First-principles data

r2SCAN meta-GGA run on cubic Zr6Zn6N [Fd-3m, No. 227] finished: magnetic moment = 0.09 μB per atom
r2SCAN meta-GGA run on monoclinic InGeF7 [P21, No. 4] finished: bulk over shear modulus = 1.42, longitudinal sound speed = 4.60 km/s, transverse sound speed = 2.77 km/s, mean sound speed = 3.07 km/s, Debye temperature = 396 K, minimum lattice thermal conductivity = 1.1 W/(m K)
HSE06 + spin-orbit coupling run on tetragonal CaGeN2 [I-42d, No. 122], holes finished: highest power factor over relaxation time (300 K) = 4.6 ×10¹⁰ W/(m K² s), highest power factor over relaxation time (600 K) = 16 ×10¹⁰ W/(m K² s), highest power factor over relaxation time (900 K) = 33 ×10¹⁰ W/(m K² s)
r2SCAN+rVV10 shifted to the HSE06 gap run on tetragonal BaSnTe2 [P4/mmm, No. 123] finished: calculated onset above band gap = 0.13 eV, onset of direct absorption at 10 per μm = 1.44 eV, direct absorption at 589 nm = 89 per μm, efficiency of an ideal solar cell 0.5 μm thick by direct absorption = 28.0 %
DFT (PBEsol) run on HfB [Cmcm], (100) surface, 10.5 Å film finished: work function = 3.78 eV
r2SCAN (on a learned potential's structures, which DFT didn't relax again where its forces were small, with any size correction from that potential's own relaxations) run on hexagonal GdTaB4 [P6/mmm, No. 191], ion: Cu, by: interstitial, directions: 1 finished: migration barrier for interstitial Cu along the easiest path = 1.36 eV
DFT (PBEsol) run on K2TaNbO6 [R3m], 2 + 2 superlattice (remark: doubtful) finished: hole mass (harmonic mean over directions) = 1.460 m_e
r2SCAN + spin-orbit coupling run on orthorhombic Li2BaSi [Pmmn, No. 59] (remark: The undoped crystal's own electrons and holes change the coefficient by 10 μV/K or more up to 10²⁰ per cm³ at 300 K, up to 10²⁰ at 600 K and up to 10²⁰ at 900 K, and the second set's often at heavier doping and lower temperature too. Those values hang on the overlap, and on giving electrons and holes the same relaxation time. r2SCAN can close a real gap. HSE06 gives these bands no gap) finished: undoped Seebeck coefficient (c, 300 K) = -78 μV/K, undoped Seebeck coefficient (c, 600 K) = -118 μV/K, undoped Seebeck coefficient (c, 900 K) = -136 μV/K
r2SCAN meta-GGA run on L12 Ni3Ge [Pm-3m, No. 221], -4.5% biaxial strain in the (111) plane, other dimensions held finished: lowest optical phonon at the zone centre (negative if imaginary) = 190.6 cm⁻¹
r2SCAN+rVV10 and r2SCAN run on orthorhombic NaAlI4 [Pnma, No. 62] finished: strongest infrared line = 314 cm-1, strongest infrared line's intensity = 228 km/mol, total infrared intensity = 855 km/mol, highest polar longitudinal frequency = 367 cm-1
revTPSS run on monoclinic CaNiGe [P21/c, No. 14] finished: formation energy = -0.54 eV per atom
r2SCAN meta-GGA run on RbZn2F6 [P-31m] finished: absorption of a small sphere in water (400 to 700 nm) = 15 μm²/μm³, absorption of a small sphere in water (700 to 1350 nm) = 7.7 μm²/μm³